First-principles data

| compound | space group | method | result |
|---|---|---|---|
| Sr₅ZnIn₂ | Pbam | r²SCAN | mean Bader effective charge QB of Sr 1.17 e; mean Bader effective charge QB of Zn -1.78 e; mean Bader effective charge QB of In -2.04 e |
| Li₂Ba₃Cd₂As₄ | P-3m1 | r2SCAN+rVV10 | mean Bader effective charge QB of Li 0.85 e; mean Bader effective charge QB of Ba 1.29 e; mean Bader effective charge QB of Cd 0.48 e; mean Bader effective charge QB of As -1.64 e |
| K2Ag2PuSe4 | C2/m | r2SCAN+rVV10 | mean Bader effective charge QB of K 0.81 e; mean Bader effective charge QB of Ag 0.21 e; mean Bader effective charge QB of Pu 1.80 e; mean Bader effective charge QB of Se -0.96 e |
| TaVWMo | F-43m | r²SCAN | mean Bader effective charge QB of Ta 0.36 e; mean Bader effective charge QB of V 0.66 e; mean Bader effective charge QB of W -0.74 e; mean Bader effective charge QB of Mo -0.27 e |
| La₂GeSi | Pmc2₁ | r²SCAN | mean Bader effective charge QB of La 1.23 e; mean Bader effective charge QB of Ge -1.27 e; mean Bader effective charge QB of Si -1.19 e |
| YNiGe | Pnma | r²SCAN | mean Bader effective charge QB of Y 1.67 e; mean Bader effective charge QB of Ni -0.69 e; mean Bader effective charge QB of Ge -0.97 e |
| Y₄Co₂InGe₄ | C2/m | r²SCAN | mean Bader effective charge QB of Y 1.59 e; mean Bader effective charge QB of Co -0.46 e; mean Bader effective charge QB of In -0.66 e; mean Bader effective charge QB of Ge -1.20 e |
| Ca₂Pt₂InSn₃ | Cm | r²SCAN | mean Bader effective charge QB of Ca 1.39 e; mean Bader effective charge QB of Pt -1.54 e; mean Bader effective charge QB of In 0.16 e; mean Bader effective charge QB of Sn 0.04 e |